* Eu3Ga4Ge6 (C2/m): r²SCAN formation energy from the elements -0.51 eV/atom
* Mg3AgIn12 (P4/mmm, #123): r²SCAN formation energy from the elements -0.04 eV/atom
* CaPdAl4 (Cmcm, #63): r²SCAN formation energy from the elements -0.51 eV/atom
* Al2GaP3 (R3, #146): SCAN (remark: doubtful: it includes the strain energy of another functional's geometry) formation energy from the elements -0.64 eV/atom
* LaYRhIr (F-43m, #216): r²SCAN formation energy from the elements -0.74 eV/atom
* Sc2HfN (C222_1, #20): r²SCAN formation energy from the elements -0.95 eV/atom
* Co2Sb3 (R-3c, #167): r²SCAN formation energy from the elements -0.02 eV/atom
* SrCa3Au4Sb4 (Fmm2, #42): GGA-PBEsol formation energy from the elements -0.78 eV/atom
* CrSb2S4Br (C2/m): r2SCAN+rVV10 formation energy from the elements -0.61 eV/atom
* Sc6RhN4 (I4/mmm, #139): r²SCAN formation energy from the elements -1.78 eV/atom
* magnesium oxalate (P2_1/c, #14): r²SCAN formation energy from the elements -1.78 eV/atom; vs observed: MgC2O4 (phase not stated): formation enthalpy -1269 kJ/mol (298 K)
* arsenic pentasulfide (Fdd2, #43): r2SCAN+rVV10 formation energy from the elements -0.06 eV/atom; vs observed: As2S5 (phase not stated): formation enthalpy -0.216 eV/atom (298 K)
* CsRbSnI4 (I4mm, #107): r2SCAN+rVV10 formation energy from the elements -1.21 eV/atom
* Zr4CrC2N3 (I4mm, #107): MACE-MPA-0 (machine-learned potential) (remark: not the ground state) formation energy from the elements -1.13 eV/atom
* yttrium fluoroselenide (R-3m, #166): r²SCAN formation energy from the elements -3.18 eV/atom
* LiTa0.75Nb0.25O3 (R3c, #161), random solid solution: r²SCAN formation energy from the elements -2.91 eV/atom